First-principles data

## V12Ni (R-3m)
r²SCAN+SOC results
magnetocrystalline anisotropy K: -0.22 MJ/m³
magnetocrystalline anisotropy (MCA): -0.039 meV per magnetic atom
spin part of the magnetisation: 0.08 T